Simulation summary

With DFT (r2SCAN), we obtain for K2SrP4O12 (I-4) a unit cell volume (38 atoms) of 562.8 Å³ and a volume per atom of 14.81 Å³.

Calculations on Hf8MoPt2 (C2/m) with DFT (r2SCAN) yield a cell volume of 453.0 Å³, a number of formula units Z of 2 and a volume per atom of 20.59 Å³.

Calculations on CuCdAlTe3 (Cm) with WC yield a volume of the unit cell of 351.4 Å³ and a number of formula units Z of 2.

With DFT (PBEsol), we obtain for Sr2PbGe3Sb3As (Cm) a conventional cell volume of 562.3 Å³ and a number of atoms in the cell of 20.

Calculations on V5Mo4Zn (P4/mmm) with DFT (r2SCAN) yield a unit-cell volume of 142.2 Å³ and a number of atoms in the cell of 10.

With DFT (r2SCAN), we obtain for ZnSiCl6 (P3) a unit cell volume (Z = 3) of 529.9 Å³.

With PET-OMat-S (machine-learned potential), we obtain for γ-Mg2SiO4 a conventional cell volume of 541.7 Å³, a number of formula units Z of 8 and a volume per atom of 9.673 Å³.

With TM, we obtain for Ni6SiSb (P4/mmm) a cell volume (8 atoms) of 90.88 Å³.